Simulation summary

Sc3SiC (Cmcm) was studied in r2SCAN, where its reflectance (450 nm) equals 44 %, its reflectance (550 nm) equals 42 %, its reflectance (633 nm) equals 48 % and its reflectance (650 nm) equals 49 %.
Rh2PdAl3 (P4/mmm) was studied in r2SCAN, where its reflectance (450 nm) equals 38 %, its reflectance (550 nm) equals 49 %, its reflectance (633 nm) equals 54 % and its reflectance (650 nm) equals 55 %.